First-principles data

Q: What does DFT-r2SCAN give for Au$_{4}$Cu$_{2}$HfZn$_{4}$Zr in C2/m, No. 12 (remark: doubtful: the cell and its end members may not have kept one structure)?
A: The alloy formation enthalpy from the P$\bar{3}$m1 parent compounds ZrAu$_{2}$CuZn$_{2}$ and HfAu$_{2}$CuZn$_{2}$ is 0.308 meV per atom.